DFT results

compound, symmetry, system, theory, result, expt.
monoclinic CuGeSiP3(0 1 0) surface, Cm, 5.6 Å film, HSE06, work function 5.48 eV, -
tetragonal V2Re, I4/mmm, -, r2SCAN, mean Bader charge (V) 0.66 e; mean Bader charge (Re) -1.33 e, -
defect stannite HgIn2Te4, -, on the r2SCAN+rVV10 structure, G0W0@r²SCAN, calculated band gap 1.34 eV, "band gap = 0.9 eV (defect stannite, single crystal, 300 K, direct, E perpendicular to c, electroreflectance)"
CoNiGa2, Fm-3m, -, r2SCAN, log moment slope with log volume 1.06; hydrostatic bulk modulus 171 GPa, -
rhombohedral PbBi6Te10, R-3m, -, r²SCAN+rVV10 shifted to the HSE06 gap, refractive index at long wavelengths 4.97; electronic permittivity 24.7; refractive index at 589 nm 7.39; birefringence at long wavelengths 0.195; birefringence at 589 nm 0.895; onset of direct absorption at 1 per μm 1.10 eV, -
monoclinic Nd3IrO7, Pm, -, r2SCAN, largest spin moment within a sphere without 4f moments 0.80 μB; best other order less best altermagnet -0.9 meV per magnetic atom, -
orthorhombic calcium scandate, Cmcm, -, r2SCAN, percent change of axes for 1 percent of volume (a) 0.32; percent change of axes for 1 percent of volume (b) 0.30; percent change of axes for 1 percent of volume (c) 0.38, -
monoclinic Cs2Rb2Sb2O5, Cm, -, r²SCAN+rVV10, hole mass (at 16° from a) 2.5 m_e; hole mass (along b) 5.1 m_e; hole mass (at 16° from the normal to the ab plane) 5.8 m_e, -
Ba2In3Sn, Pmm2, -, r2SCAN, volume 35.9 Å³/atom, -
NaYRuH6, F-43m, at 600 K, r2SCAN, isochoric heat capacity 3.16 MJ/(m³ K), -
Mg14ZnCoO16, Pmmm, -, r²SCAN+U, bulk modulus 170 GPa, -
monoclinic RuSbAs, P2/m, -, HSE06, calculated least direct gap 0.85 eV; calculated band gap with spin-orbit coupling 0.35 eV; calculated least direct gap with spin-orbit coupling 0.81 eV, -